Calculations on Ni₆Y₂B (R3̄m, rhombohedral) with r²SCAN yield a L* of 80, an a* (CIELAB colour) of 0.00, a b* of 6 and a CIE 1976 a,b chroma of 6.
With r²SCAN, we obtain for the PtFe₂ (102) surface (I4/mmm, tetragonal) a surface energy σ of 1.94 J/m2.
Calculations on AuTiGeSi (P4/nmm, tetragonal) with r²SCAN yield a density of states N(E) averaged over approximately E_F ± 0.4 eV of 0.484 states/eV per atom.
Calculations on Mg2ZrTaN4 (P2/m) with r²SCAN yield a minimum Ta–N interatomic distance of 2.14 Å, a minimum Mg–N interatomic distance of 2.21 Å and a minimum Zr–N interatomic distance of 2.22 Å.
Calculations on MoTeO₆ (R3̄, rhombohedral) with r²SCAN yield a clamped-ion dielectric permittivity ε(∞) of 6.31, a min. optical phonon freq. (Γ point) of 168 cm^-1, a highest zone-centre vibrational frequency including the LO shift of 935 cm^-1 and a mean infrared-active phonon frequency of 180 cm^-1.
Calculations on Pb₄V₂O₂₁Se₆ (Fdd2, orthorhombic) (on the HSE06 structure) with HSE06 with spin-orbit coupling yield a calculated band gap E_g of 3.74 eV.
Calculations on Cu₂SrAs₂ (P4/nmm, tetragonal) with r²SCAN+SOC (remark: doubtful: it includes the strain energy of another functional's geometry) yield a formation energy from the elements of -0.62 eV/atom.
Calculations on In2H2SeS (P-1) (2 + 2 superlattice) with rSCAN (remark: doubtful: it includes the strain energy of another functional's geometry) yield a formation energy from the elements of -0.46 eV/atom.
With r²SCAN+rVV10, we obtain for RbSb₃Se₅ (Pnma, orthorhombic) an n-type DOS effective mass of 0.74 m_e, a 300 K effective density of conduction-band states N_C of 1.6e+19 cm⁻³, an energy separation to the next conduction band of 0.00 eV, a m_h* of 1.4 m_e, a m_h* (DOS) of 2.3 m_e and an effective density of states in the valence band at 300 K of 8.5e+19 cm⁻³.
With a dielectric-dependent hybrid with spin–orbit coupling, we obtain for the β-In₀.₂₅Ga₁.₇₅O₃/β-AlGaO₃ interface, (010) orientation, at the in-plane lattice constant of β-Ga₂O₃ (remark: this method failed a lab check: barrier for holes) a band offset VBM(first layer) − VBM(second layer) of -0.0173 eV.
With r²SCAN+U, we obtain for Li₄CrO₉P₂ (P1̄, triclinic) a 3d orbital population per Cr atom (occupied states) of 4.0, an occupied Cr 3d band center relative to the valence band maximum of -3.46 eV, a 3p orbital population per P atom (occupied states) of 1.1, an occupied P 3p band center relative to the valence band maximum of -5.50 eV, a 2p orbital population per O atom (occupied states) of 5.1 and an occupied O 2p band center relative to the valence band maximum of -3.33 eV.
With r²SCAN+rVV10 with HSE06 band edges, we obtain for a vacancy on the Ag sublattice in AgCaSbTe₃ (P2₁/m, monoclinic) (in the growth that favours it most) a formation energy ΔE_f with the Fermi level at the center of the bandgap of 0.18 eV.
Calculations on Bi₃SnLi (R3̄m, rhombohedral) with r²SCAN+rVV10 yield a shear modulus G of 20 GPa and a Young's modulus of elasticity of 50 GPa.
Calculations on HgAgCs₂F₆ (I4/mmm, tetragonal) with r²SCAN shifted to the HSE06 gap yield a n_o(589 nm) of 2.18 and a RI at 589 nm (along c) of 1.82.
Calculations on electrons in the conduction band of PdK₂S₂ (Immm, orthorhombic) with r²SCAN with spin–orbit coupling (remark: The undoped crystal's own electrons and holes change the coefficient by 10 μV/K or more up to 10¹⁸ per cm³ at 900 K, and the second set's often at heavier doping and lower temperature too. Those values hang on the gap, and on giving electrons and holes the same relaxation time. r2SCAN usually makes a gap too narrow. HSE06 gives these bands a gap of 2.24 eV) yield a Seebeck coefficient at 300 K and a carrier concentration of 1e+18 cm⁻³ of -638 μV K⁻¹, a Seebeck coefficient at 300 K and a carrier concentration of 1e+19 cm⁻³ of -439 μV K⁻¹, a Seebeck coefficient at 300 K and a carrier concentration of 1e+20 cm⁻³ of -243 μV K⁻¹ and a Seebeck coefficient at 300 K and a carrier concentration of 1e+21 cm⁻³ of -66 μV K⁻¹.
With r²SCAN+U+rVV10, we obtain for MnCoTlCl₆ (P1, triclinic) an electron mass 4° off the [111] direction of 0.87 m_e, an electron mass 15° off the [11̄0] direction of 5.4 m_e and an electron mass 16° off the [111̄] direction of 8.2 m_e.
With r²SCAN shifted to the HSE06 gap, we obtain for Co₂BaP₂ (P3₂21, trigonal) a n(0) of 6.37, a clamped-ion dielectric permittivity ε(∞) of 40.6, a 589 nm refractive index of 3.05, a long-wavelength birefringence of 0.165, a birefringence (λ = 589 nm) of 0.075 and an absorption threshold for vertical transitions at α = 1 μm⁻¹ of 0.71 eV.
Calculations on a vanadium substitutional on Si in gamma-Nb₅Si₃ (1 in 12) with r²SCAN yield a ΔE_sub of 2.36 eV.
Calculations on TiSc₂CaO₆ (R3, rhombohedral) with r²SCAN yield a frequency of the strongest IR mode of 416 cm^-1, an integrated intensity of the strongest infrared absorption band of 3332 km/mol, a sum of infrared (IR) band intensities of 12195 km/mol and an ω_LO,max of 736 cm^-1.
With r²SCAN, we obtain for Ta2Ni9Ga (P4/mmm) a Bader volume averaged over Ta sites of 12.3 Å^3, a Bader volume averaged over Ni sites of 11.6 Å^3 and a Bader volume averaged over Ga sites of 11.5 Å^3.
With HSE06, we obtain for Al2NP (P3m1) (+1% biaxial strain in the (0001) plane) a calculated band gap E_g of 0.77 eV.
Calculations on a neutral vacancy on the Ca sublattice in garnet-type Zn₃Ca₃Te₂O₁₂ (Ca-rich) with r²SCAN yield an unrelaxed formation energy E_f of 11.47 eV and a change in total magnetization of 2 μB.
With r²SCAN, we obtain for V₂TlSbO₈ (Pnma, orthorhombic) a mean Bader charge on thallium atoms of 0.87 e, a mean Bader charge on vanadium atoms of 2.29 e, a mean Bader charge on antimony atoms of 3.19 e and a mean Bader charge on oxygen atoms of -1.08 e.
With r²SCAN, we obtain for Au₃Cu (Pm3̄m, cubic) a plasma frequency of 7.57 eV, a r.m.s. Fermi speed of 11.2 ×10⁵ m/s and an interconnect figure of merit ρλ of 10.2 ×10⁻¹⁶ Ω m².
With r²SCAN, we obtain for the (221) surface of TaRu3B (Pm-3m) an electron work function of 4.74 eV.
With r²SCAN, with independent particles, we obtain for Pd₃WTa₄Se (P4/nmm, tetragonal) a k_film(248 nm) of 2.74 and an index of refraction of the film at 248 nm of 2.53.
With r²SCAN, we obtain for ZrHf₂ (Cmcm, orthorhombic) a stiffness matrix element C11 of 183 GPa, a stiffness matrix element C12 of 65.7 GPa, a stiffness matrix element C13 of 67.7 GPa, a stiffness matrix element C22 of 183 GPa, a stiffness matrix element C23 of 61.8 GPa and a stiffness matrix element C33 of 194 GPa.
Calculations on LiNpSe2 (R-3m) with r²SCAN yield a m(Np) of 3.74 μB and a m(Se) of -0.04 μB.
With r²SCAN0, we obtain for monoclinic MoO₂ a calculated band gap E_g of 1.50 eV.
With r²SCAN, we obtain for PdNbGe (Pnma, orthorhombic) a principal component of the electric field gradient at the niobium site of -2.27 ×10²¹ V/m², an EFG asymmetry parameter η at the Nb site of 0.59, a Nb quadrupolar coupling magnitude of 17.6 MHz, a highest zero-field quadrupole resonance frequency of the Nb nuclei of 2.84 MHz, a principal component of the electric field gradient at the palladium site of -1.56 ×10²¹ V/m² and an EFG asymmetry parameter η at the Pd site of 0.72.
With HSE06 with spin–orbit coupling, we obtain for AgCuIn2Te4 (I-4) a σ/τ at zero doping and T = 600 K of 0.0020 ×10¹⁸ per Ω m s and a σ/τ at zero doping and T = 900 K of 0.040 ×10¹⁸ per Ω m s.
Calculations on WSr₂CO₆ (P1̄, triclinic) with HSE06 yield a softest optical mode frequency at q = 0 (negative if unstable) of -665.6 cm^-1.